amorphous Si52Sr35Al13 oxide was studied in r2SCAN+rVV10 (remark: a learned potential made the glass), where its electronic contribution to the dielectric constant equals 2.51 and its total static dielectric constant equals 8.19.

Within r2SCAN + spin-orbit coupling, positive charge carriers (holes) in MgCdSeS (P3m1, trigonal) is found to have a maximum power factor divided by relaxation time at 600 K with a Seebeck coefficient magnitude of at least 100 μV/K of 17 ×10¹⁰ W/(m K² s).

Bi$_2$(SO$_4$)$_3$ (bismuth(III) sulfate) (P2$_1$/c, monoclinic) was studied in r2SCAN shifted to the HSE06 gap + spin-orbit coupling, where its photon energy hν at the 1 per micron onset of direct absorption equals 4.63 eV, its calculated blueshift of the absorption onset from the bandgap equals 0.09 eV, its photon energy hν at the 10 per micron onset of direct absorption equals 4.71 eV, its α$_{dir}$(589 nm) equals 0.00 per μm and its ideal PCE at 0.5 μm absorber thickness (direct transitions only) equals 0.0 %.

As on the S site ($\mathrm{As_{S}}$) in NbS$_3$ (niobium trisulfide) (P2$_1$/c, monoclinic) (site 4e at 0.13 0.07 0.92, in the growth that favours it most) was studied in r2SCAN+rVV10 with HSE06 band edges, where its ΔE$_f$(q = +1) with the Fermi energy at the VBM equals 0.26 eV, its ΔE$_f$(q = 0) with the Fermi energy at the VBM equals 0.82 eV and its ΔE$_f$(q = -1) with the Fermi energy at the VBM equals 1.80 eV.

Ti$_2$MoGe$_2$ (P4/mbm, tetragonal) was studied in PBEsol, where its lowest optical-branch frequency at the BZ center (negative for an imaginary mode) equals 101.4 cm^-1.

N on the Se site ($\mathrm{N_{Se}}$) in B3 beryllium selenide was studied in HSE06, where its acceptor level (0/-1) above E$_v$ equals 0.20 eV and its acceptor level (0/-1) below E$_c$ equals 3.29 eV.

Within r2SCAN+rVV10, KAuSe$_2$ (P4/mbm, tetragonal) is found to have a m$_e$* of 0.69 m_e.

The Cd vacancy ($\mathrm{V_{Cd}}$) in CdZnSe$_2$ (I$\bar{4}$2d, tetragonal) (in the growth that favours it most) was studied in r2SCAN+rVV10 with HSE06 band edges (remark: further charges may be stable), where its ΔE$_f$(q = +2) with the Fermi energy at the VBM equals 1.58 eV, its ΔE$_f$(q = +1) with the Fermi energy at the VBM equals 2.60 eV, its ΔE$_f$(q = 0) with the Fermi energy at the VBM equals 2.28 eV, its ΔE$_f$(q = -1) with the Fermi energy at the VBM equals 2.48 eV and its ΔE$_f$(q = -2) with the Fermi energy at the VBM equals 3.40 eV.

Within r2SCAN+U, BiFeSbO$_6$ (P312, trigonal) (at 300 K) (remark: metallic, and in good metals electrons carry most of the heat; the lattice part leaves out scattering by electrons, so may be too high) is found to have a phonon thermal conductivity of 5.3 W/m-K, a κ$_{lat}$ without phonon-isotope scattering of 5.3 W/m-K, a phonon thermal conductivity for a grain size of 100 nm of 3.6 W/m-K, a lattice thermal diffusivity of 2.0 mm²/s, a C$_V$ of 2.62 MJ/(m³ K) and a heat-capacity-weighted anharmonic linewidth-to-frequency ratio in percent of 2.0.

Within r2SCAN+U, scaled to measurement, ZnBeGe$_2$N$_4$ (Pc, monoclinic) is found to have an E$_{em}$(Mn²⁺) from r²SCAN+U of 2.03 eV.

YCu2GeAs (I4mm) was studied in HSE06, where its calculated band gap equals 0.00 eV.

CaBiGaO$_5$ (C2/c, monoclinic) was studied in r2SCAN, where its electron effective mass along a direction 8° from [100] equals 0.38 m_e, its conduction-band effective mass along b equals 0.39 m_e and its m$_e$* at 8° from the ab-plane normal equals 0.44 m_e.

Zr$_6$Si$_2$BC (C2/m, monoclinic) (1 + 1 superlattice) was studied in r2SCAN, where its density ρ equals 5.883 g cm⁻³, its mean nearest-neighbor separation equals 2.427 Å, its cell parameter a equals 11.13 Å, its lattice parameter b equals 3.548 Å, its lattice parameter c equals 8.951 Å and its cell angle beta (conventional cell) equals 90.15 °.

Rh$_3$ZnGa$_2$ (P4/mmm, tetragonal) was studied in r2SCAN, where its avg. Bader vol. (Rh) equals 16.2 Å^3, its avg. Bader vol. (Zn) equals 10.6 Å^3 and its avg. Bader vol. (Ga) equals 10.6 Å^3.

LiTcF$_6$ (Fm$\bar{3}$m, cubic) was studied in HSE06, where its calculated band gap equals 1.75 eV.

Within r2SCAN, NaI$_3$O$_8$ (P$\bar{4}$, tetragonal) is found to have a m$_e$* of 1.50 m_e.

Within r2SCAN+rVV10, CaRhB (P4/nmm, tetragonal) is found to have an ε$_2$^inter(0.5 eV) of 62, an ε$_2$^inter(0.75 eV) of 42, an ε$_2$^inter(1 eV) of 33, an ε$_2$^inter(1.25 eV) of 20, an ε$_2$^inter(1.5 eV) of 13 and an ε$_2$^inter(2 eV) of 11.

WMnNiAl (F$\bar{4}$3m, cubic) (+3% shear strain between [001] and [110]) was studied in PBEsol, where its average DOS within approximately ±0.2 eV of the Fermi level equals 1.158 states/eV per atom, its Fermi-surface average of v$_F$ equals 2.505 10⁵ m/s, its E$_{strained}$ − E$_{unstrained}$ equals 4.214 meV per atom and its shearing stress equals 3.599 GPa.

Fe$_2$Co$_4$Ge$_2$C (I4/mmm, tetragonal) was studied in r2SCAN (remark: metallic, and in good metals electrons carry most of the heat), where its Pugh's ratio B/G equals 2.30, its longitudinal wave velocity equals 5.93 km s⁻¹, its v$_t$ equals 3.11 km s⁻¹, its average sound velocity equals 3.48 km s⁻¹, its Debye temperature (Θ$_D$) equals 466 K and its minimum lattice thermal conductivity equals 1.4 W/m-K.

Within r2SCAN, the (001) surface of Ni5Pt2 (C2/m) (ending in half a plane of Ni over Pt) is found to have a site-projected magnetic moment of the outermost Ni atoms of 0.98 Bohr magnetons and a site-projected magnetic moment of the outermost Pt atoms of 0.39 Bohr magnetons.

ZrAl$_3$(001) [I4/mmm] on AgBr(100) [Fm$\bar{3}$m] was studied in r2SCAN+rVV10 with HSE06 band edges (remark: this method failed a lab check: a barrier's change between two metals on one substrate), where its n-type SBH equals -0.175 eV and its p-type SBH equals 2.12 eV.

antifluorite rubidium selenide was studied in r2SCAN+rVV10, where its distance to the convex hull equals 0.0 meV per atom, its energy of cohesion equals 2.72 eV atom⁻¹ and its density ρ equals 3.27 g cm⁻³. Experimentally, it has a cohesive energy of 2.78 eV per atom (heats of formation) and a density of 3.22 g/cm³.

Ti$_6$Hf$_2$NbIn$_3$ (Cmmm, orthorhombic) was studied in r2SCAN+D3(BJ), where its mean atomic volume equals 18.7 A^3/atom.

Within r2SCAN+rVV10, Na$_8$As$_2$Po (Immm, orthorhombic) is found to have a main component V$_{zz}$ of the EFG tensor at As of -3.85 ×10²¹ V/m², an asymmetry parameter η of the As EFG tensor of 0.34, an absolute value of the nuclear quadrupole coupling constant of arsenic of 29.0 MHz, a highest NQR transition frequency for As of 14.8 MHz, a main component V$_{zz}$ of the EFG tensor at Po of 10.9 ×10²¹ V/m² and an asymmetry parameter η of the Po EFG tensor of 0.20.

An ultrathin sheet of Si$_2$Te$_3$ (silicon telluride) was studied in r2SCAN+SOC (remark: doubtful), where its vacuum work function equals 4.78 eV.

In2Al5P3As4 (R3m) (-4.5% uniaxial strain along [0001], other dimensions held) was studied in HSE06, where its calculated band gap equals 1.73 eV.

C14 TiMn$_2$ (double counting: fixed, kelvin: 600) was studied in PBEsol+DMFT at 600 K with a fixed double counting, where its relative DMFT spectral weight of the magnetic ions at the poorer gap edge (taken as 0 for no gap or a gap set by a wide band) equals 0.00 %.

MgTiGa2 (P4/mmm) (+1.6% uniaxial strain along [001], other dimensions held) was studied in PET-OMAD-S (machine-learned potential) (remark: without LO-TO splitting), where its highest Γ-point phonon frequency equals 304 cm^-1.

Within SevenNet-0 (machine-learned potential), RbNaRhF$_6$ (P312, trigonal) is found to have an isotropic shear modulus μ (Hill approximation) of 7.92 GPa, a Hill Young's modulus E$_H$ of 20.96 GPa, an elastic stiffness constant C$_{11}$ of 34.48 GPa, an elastic stiffness constant C$_{12}$ of 19.53 GPa, an elastic stiffness constant C$_{13}$ of 12.13 GPa and an elastic stiffness constant C$_{33}$ of 25.93 GPa.

Within r2SCAN, Li$_5$NCl$_2$ (R$\bar{3}$m, rhombohedral) is found to have a frequency of the highest polar LO mode of 712 cm^-1.

PuOF (plutonium oxyfluoride) (P4/nmm, tetragonal) was studied in PBEsol (remark: without LO-TO splitting), where its highest Γ-point phonon frequency equals 449 cm^-1.

Sr$_3$SiP$_4$ (Pnma, orthorhombic) (at 300 K) was studied in r2SCAN, where its intragranular κ$_{lat}$ along the a axis (grain size 100 nm) equals 1.3 W/m-K, its lattice thermal conductivity κ$_L$ of an individual 100 nm crystallite along the b axis equals 1.6 W/m-K and its κ$_L$ along c in a single 100 nm grain equals 1.0 W/m-K.